First-principles data

GGA-PBEsol predicts that In$_{4}$PAs$_{2}$Sb (P$\bar{4}$m2) has a unit cell volume of 231.9 Å³ and a number of formula units Z of 1.
MACE-MPA-0 (machine-learned potential) predicts that TaRhCo$_{4}$ (F$\bar{4}$3m) has a unit cell volume (Z = 4) of 299.5 Å³.
r²SCAN gives HfTa$_{3}$Ga$_{2}$ (P$\bar{6}$m2) a unit-cell volume of 103.4 Å³, a number of atoms in the cell of 6 and a volume per atom of 17.23 Å³.
r²SCAN predicts that LaCoGe2 (Cmcm) has a conventional cell volume (16 atoms) of 310.4 Å³ and a volume per atom of 19.40 Å³.
r2SCAN+rVV10 predicts that Mg$_{3}$W$_{4}$Se$_{8}$Br$_{6}$ (P312) has a conventional cell volume of 508.6 Å³ and a number of atoms in the cell of 21.
r²SCAN gives CuAu$_{2}$TaTe$_{4}$ (P$\bar{4}$2m) a volume of the conventional unit cell of 235.0 Å³ and a number of atoms in the cell of 8.
r²SCAN gives LaAu4Sn (P6/mmm) a unit cell volume (Z = 1) of 134.0 Å³.
GGA-PBE predicts that TaSi$_{3}$C$_{4}$ (P3m1) has a conventional cell volume (8 atoms) of 92.10 Å³.
GGA-PBE gives GaAlPSb (I212121) a cell volume V of 402.8 Å³ and a number of atoms in the cell of 16.
r²SCAN gives Zr$_{8}$O$_{2}$N$_{3}$ (C2/m) a cell volume of 385.6 Å³ and a number of formula units Z of 2.
r²SCAN gives SrTiSiO$_{5}$ (C2/c) a volume of the conventional unit cell (32 atoms) of 389.4 Å³ and a volume per atom of 12.17 Å³.
GGA-PBEsol gives CaP3 (C2/m) a unit cell volume (16 atoms) of 314.7 Å³ and a volume per atom of 19.67 Å³.
GGA-PBEsol predicts that KGaH$_{2}$ (Cmcm) has a unit cell volume (Z = 4) of 280.1 Å³ and a volume per atom of 17.51 Å³.
HSE gives FrRbCu$_{2}$Te$_{2}$ (Cm) a unit-cell volume (Z = 2) of 426.7 Å³.
GGA-PBEsol predicts that FeCo$_{6}$ (Cmcm) has a cell volume of 305.5 Å³ and a number of formula units Z of 4.
r2SCAN+rVV10 gives delafossite CuScO2 (R-3m) a unit-cell volume (hexagonal axes, 12 atoms) of 151.2 Å³.
GGA-PBEsol gives Ca$_{2}$BiSbO$_{6}$ (C2/m) a unit cell volume of 277.7 Å³ and a number of formula units Z of 2.
HSE gives Pb$_{2}$Cd$_{2}$SSe$_{3}$ (P3m1) a unit cell volume (8 atoms) of 262.4 Å³ and a volume per atom of 32.80 Å³.
r²SCAN gives Mg (Fm-3m) a cell volume V of 90.92 Å³ and a number of atoms in the cell of 4.
r²SCAN gives ScRh$_{6}$P$_{4}$ (P$\bar{6}$m2) a unit cell volume (11 atoms) of 152.1 Å³.
SevenNet-l3i5 (machine-learned potential) predicts that Sc$_{5}$Co$_{4}$Sb (P4/mmm) has a unit cell volume of 170.6 Å³ and a number of formula units Z of 1.
r²SCAN gives Ta2RuNiSn2 (I-42d) a unit-cell volume of 447.3 Å³ and a number of formula units Z of 4.
HSE gives Ba2CdSeO6 (Fm-3m) a cell volume of 544.2 Å³ and a number of formula units Z of 4.
SevenNet-0 (machine-learned potential) gives B2 MgAg (Pm-3m) a unit cell volume of 37.26 Å³ and a number of atoms in the cell of 2.
r2SCAN+rVV10 gives vanadium(III) oxyfluoride (VOF) (Pna2$_{1}$) a conventional cell volume of 127.3 Å³ and a number of formula units Z of 4.
r2SCAN+U predicts that Na$_{7}$Mn$_{2}$Cl$_{9}$F$_{2}$ (C2/m) has a unit cell volume of 867.6 Å³ and a number of atoms in the cell of 40.
r2SCAN+U predicts that Cs$_{2}$LaNp$_{3}$O$_{12}$ (C2/m) has a unit cell volume of 699.5 Å³, a number of atoms in the cell of 36 and a volume per atom of 19.43 Å³.
PET-MAD-S 1.6 (machine-learned potential) predicts that La$_{3}$AlO (Pm$\bar{3}$m) has a unit cell volume (5 atoms) of 125.7 Å³.
r²SCAN gives Li$_{2}$NiGe$_{3}$ (P6$_{3}$/mmc) a volume of the conventional unit cell (Z = 2) of 184.1 Å³.
HSE gives K$_{6}$NaGeO$_{3}$(PO$_{4}$)S (P2$_{1}$) a conventional cell volume of 699.0 Å³ and a number of formula units Z of 2.
rVV10 predicts that ErHCl (R$\bar{3}$m) has a unit-cell volume (hexagonal axes, 18 atoms) of 340.4 Å³.
DFT-LDA gives TiIrRhIn (I-4m2) a cell volume V (Z = 2) of 119.8 Å³.